Computed values

crystal  space group  system  functional  remark  work function [eV]
Ta2PtPd4  C2/m, No. 12  (100) face, 13.3 Å thick layer  SOGGA  -  4.49
Mn2Ge  P-62m, No. 189  (10-10) face, 5.6 Å thick layer  r2SCAN  doubtful  4.12